## ordered Cs0.5Rb0.5Cl [P4/mmm, No. 123]
DFT-LDA results
ΔE_mix vs. Fm-3m RbCl and Fm-3m CsCl: 14.55 meV/atom